{"formula": "BaBiO₂(NO₃)", "sg": "Cm", "xc": "r2SCAN", "E_above_hull [meV per atom]": 0.0, "cohesive energy [eV/atom]": 4.40, "ρ [g cm⁻³]": 5.49, "formation enthalpy with spin-orbit coupling [eV/atom]": -1.439}
{"formula": "BaVSi₂O₇", "sg": "Cmcm", "xc": "r2SCAN+U", "E_above_hull [meV per atom]": 0.0, "ρ [g cm⁻³]": 4.07, "experimental value": "BaVSi2O7 (suzukiite): density = 4 g/cm³"}
{"formula": "Rb₂KThF₈", "sg": "I4̄m2", "xc": "r2SCAN", "E_above_hull [meV per atom]": 74, "cohesive energy [eV/atom]": 4.63, "ρ [g cm⁻³]": 4.18, "formation enthalpy with spin-orbit coupling [eV/atom]": -3.350}
{"formula": "RbTlSiSeS₂", "sg": "C2/m", "xc": "r2SCAN+rVV10", "E_above_hull [meV per atom]": 2, "cohesive energy [eV/atom]": 3.78, "ρ [g cm⁻³]": 4.45, "formation enthalpy with spin-orbit coupling [eV/atom]": -0.946}
{"formula": "TlMnCrSe₃", "sg": "P2₁/m", "xc": "r2SCAN", "E_above_hull [meV per atom]": 18, "cohesive energy [eV/atom]": 3.51, "ρ [g cm⁻³]": 6.20, "formation enthalpy with spin-orbit coupling [eV/atom]": -0.758}
{"formula": "C₁₅H₁₁NO₂", "sg": "P2₁", "xc": "r2SCAN+rVV10", "E_above_hull [meV per atom]": 210, "cohesive energy [eV/atom]": 5.34, "ρ [g cm⁻³]": 1.44}
{"formula": "Ca₂MnTaO₆", "sg": "P2₁/m", "xc": "r2SCAN+U", "E_above_hull [meV per atom]": 13, "ρ [g cm⁻³]": 5.80, "formation enthalpy with spin-orbit coupling [eV/atom]": -3.079, "experimental value": "CaMn0.5Ta0.5O3 (alloy, orthorhombic perovskite, Pnma): density = 5.811 g/cm³ (X-ray density)"}
{"formula": "Ba2Fe2OSe2F2", "sg": "I4/mmm", "xc": "r2SCAN", "E_above_hull [meV per atom]": 31, "cohesive energy [eV/atom]": 4.88, "ρ [g cm⁻³]": 5.78}
{"formula": "RbPuTe₄", "sg": "P4/nbm", "xc": "r2SCAN+rVV10", "E_above_hull [meV per atom]": 0.0, "cohesive energy [eV/atom]": 3.43, "ρ [g cm⁻³]": 6.48, "formation enthalpy with spin-orbit coupling [eV/atom]": -0.984}
{"formula": "lanthanum gallium oxide", "sg": "I4/mcm", "xc": "r2SCAN", "E_above_hull [meV per atom]": 6, "cohesive energy [eV/atom]": 6.02, "ρ [g cm⁻³]": 7.26, "experimental value": "LaGaO3 (perovskite, Pnma): density = 7.208 g/cm³ (from unit-cell volume)"}
{"formula": "Ca2InGaS5", "sg": "Cmc21", "xc": "r2SCAN", "E_above_hull [meV per atom]": 37, "cohesive energy [eV/atom]": 4.20, "ρ [g cm⁻³]": 3.63}
{"formula": "Rb₃Na(SeO₃)₂", "sg": "P3̄m1", "xc": "r2SCAN", "E_above_hull [meV per atom]": 0.0, "cohesive energy [eV/atom]": 3.70, "ρ [g cm⁻³]": 3.82}
{"formula": "2H-chromium disulfide", "xc": "r2SCAN+rVV10", "E_above_hull [meV per atom]": 177, "cohesive energy [eV/atom]": 4.01, "ρ [g cm⁻³]": 3.79}
{"formula": "Rb₂KVS₄", "sg": "Pmmn", "xc": "r2SCAN+rVV10", "E_above_hull [meV per atom]": 56, "cohesive energy [eV/atom]": 3.82, "ρ [g cm⁻³]": 2.70}
{"formula": "SbTeCl", "sg": "P3m1", "xc": "r2SCAN+rVV10", "E_above_hull [meV per atom]": 4, "cohesive energy [eV/atom]": 2.76, "ρ [g cm⁻³]": 5.06, "formation enthalpy with spin-orbit coupling [eV/atom]": -0.546}
{"formula": "Rb2PuO3", "sg": "C2/m", "xc": "r2SCAN+U", "E_above_hull [meV per atom]": 0.0, "ρ [g cm⁻³]": 6.77}
{"formula": "LiTlMgF6", "sg": "P42nm", "xc": "r2SCAN", "E_above_hull [meV per atom]": 31, "cohesive energy [eV/atom]": 4.05, "ρ [g cm⁻³]": 5.26, "formation enthalpy with spin-orbit coupling [eV/atom]": -2.852}
{"formula": "Tl₂SeBr₂Cl₄", "sg": "I4/m", "xc": "r2SCAN+rVV10", "E_above_hull [meV per atom]": 2, "cohesive energy [eV/atom]": 2.51, "ρ [g cm⁻³]": 5.30, "formation enthalpy with spin-orbit coupling [eV/atom]": -0.730}
{"formula": "Pr2W2O9", "sg": "P21/c", "xc": "r2SCAN", "remark": "4f levels left out", "E_above_hull [meV per atom]": 0.0, "ρ [g cm⁻³]": 7.76, "formation enthalpy with spin-orbit coupling [eV/atom]": -2.958, "experimental value": "density = 7.81 g/cm³ (X-ray density)"}
{"formula": "germanium disulphide", "sg": "I4̄2d", "xc": "r2SCAN", "E_above_hull [meV per atom]": 7, "cohesive energy [eV/atom]": 3.66, "ρ [g cm⁻³]": 3.13, "experimental value": "GeS2 (orthorhombic, Fdd2): density = 2.94 g/cm³ (single crystal); GeS2 (phase not stated): cohesive energy = 3.63 eV per atom (heats of formation)"}
{"formula": "CrSI", "sg": "Pmmn", "xc": "r2SCAN+rVV10", "E_above_hull [meV per atom]": 11, "cohesive energy [eV/atom]": 3.62, "ρ [g cm⁻³]": 4.56, "formation enthalpy with spin-orbit coupling [eV/atom]": -0.857}
{"formula": "CsPbPSe₄", "sg": "Pnma", "xc": "r2SCAN+rVV10", "E_above_hull [meV per atom]": 0.0, "cohesive energy [eV/atom]": 3.31, "ρ [g cm⁻³]": 5.24, "formation enthalpy with spin-orbit coupling [eV/atom]": -0.668, "experimental value": "density = 5.226 g/cm³ (orthorhombic, calculated from X-ray cell)"}
{"formula": "Ba₄BiTe₂Cl", "sg": "I4/mmm", "xc": "r2SCAN+rVV10", "E_above_hull [meV per atom]": 49, "cohesive energy [eV/atom]": 4.20, "ρ [g cm⁻³]": 5.18, "formation enthalpy with spin-orbit coupling [eV/atom]": -1.967}
{"formula": "EuTmCuS₃", "sg": "Cmcm", "xc": "r2SCAN", "remark": "4f levels left out", "E_above_hull [meV per atom]": 0.0, "ρ [g cm⁻³]": 6.42, "total magnetic moment without the Tm 4f contribution [μB per formula unit]": 7}